Calculated properties

According to r2SCAN meta-GGA, amorphous (Al2O3)0.77(TiO2)0.23 (remark: a learned potential made the glass) has a static dielectric constant ε0 of 9.86.
At the r2SCAN meta-GGA level, amorphous Si0.8Al0.2O0.376N1.016 (remark: a learned potential made the glass) shows a static dielectric constant ε0 of 7.835.
At the r2SCAN meta-GGA level, amorphous (Al2O3)0.329(SiO2)0.414(B2O3)0.1(CaO)0.157 (remark: a learned potential made the glass) shows a static dielectric constant ε0 of 6.597.
According to r2SCAN meta-GGA, amorphous In70Sn18Zn12 oxide (remark: a learned potential made the glass) has a static dielectric constant ε0 of 16.016.
According to r2SCAN meta-GGA, amorphous (HfO2)0.787(La2O3)0.093(TiO2)0.12 (remark: a learned potential made the glass) has a static dielectric constant ε0 of 21.924.
According to r2SCAN meta-GGA, amorphous (Nb2O5)0.46(TiO2)0.54 (remark: a learned potential made the glass) has a static dielectric constant ε0 of 26.343.
According to r2SCAN meta-GGA, amorphous In49Sn37Ga14 oxide (remark: a learned potential made the glass) has a static dielectric constant ε0 of 15.348.
According to r2SCAN meta-GGA, amorphous Ge20Sb20Sn13S47 (remark: a learned potential made the glass) has a static dielectric constant ε0 of 26.269.
At the r2SCAN meta-GGA level, amorphous Ge8Sb27Te8Se57 (at.%) (remark: a learned potential made the glass) shows a static dielectric constant ε0 of 20.157.
At the r2SCAN meta-GGA level, amorphous Ge35S65 (at.%) (remark: a learned potential made the glass) shows a static dielectric constant ε0 of 6.979.
At the r2SCAN meta-GGA level, amorphous Ge36As13Te51 (at.%) (remark: a learned potential made the glass) shows a static dielectric constant ε0 of 23.359.
At the r2SCAN meta-GGA level, amorphous (SnO2)0.864(Ga2O3)0.136 (remark: a learned potential made the glass) shows a static dielectric constant ε0 of 14.187.
According to r2SCAN meta-GGA, amorphous (Al2O3)0.538(HfO2)0.246(SiO2)0.215 (remark: a learned potential made the glass) has a static dielectric constant ε0 of 9.949.
According to r2SCAN meta-GGA, amorphous (Ta2O5)0.361(WO3)0.327(SiO2)0.313 (remark: a learned potential made the glass) has a static dielectric constant ε0 of 12.835.
According to r2SCAN meta-GGA, amorphous (SnO2)0.72(MgO)0.28 (remark: a learned potential made the glass) has a static dielectric constant ε0 of 12.942.
At the r2SCAN meta-GGA level, amorphous Ti58Hf31Nb11 oxide (remark: a learned potential made the glass) shows a static dielectric constant ε0 of 25.8.